Simulation summary

When fluorine on the tellurium site in KNaTe (space group Pnma) is calculated with r2SCAN+rVV10 with HSE06 band edges, the unpaired electrons (charge +1) is 0.00 and the unpaired electrons (charge 0) is 1.

When the cobalt self-interstitial in 2H-AgCoO2 (space group P63/mmc) is calculated with r2SCAN with HSE06 band edges (remark: further charges may be stable), the unpaired electrons (charge +2) is 3, the unpaired electrons (charge +1) is 4 and the unpaired electrons (charge 0) is 5.

When an aluminum interstitial defect in 3C-SiC is calculated with r2SCAN with HSE06 band edges (remark: further charges may be stable), the unpaired electrons (charge +3) is 0.00 and the unpaired electrons (charge +2) is 1.

When a germanium-on-copper antisite in orthorhombic Cu2CdGeSe4 is calculated with r2SCAN with HSE06 band edges, the unpaired electrons (charge +2) is 1 and the unpaired electrons (charge +1) is 0.00.